| Compound | Symmetry | Theory | Electrons per atom (filled shells, Ag 4d) | Band centre from the Fermi level (filled shells, Ag 4d) [eV] | Electrons per atom (filled shells, Ga 4s) | Band centre from the Fermi level (filled shells, Ga 4s) [eV] | Electrons per atom (filled shells, Ga 4p) | Band centre from the Fermi level (filled shells, Ga 4p) [eV] |
|---|---|---|---|---|---|---|---|---|
| CaAg10Ga2 | Fmmm | r2SCAN meta-GGA | 9.9 | -4.97 | 1.3 | -6.79 | 2.7 | -3.56 |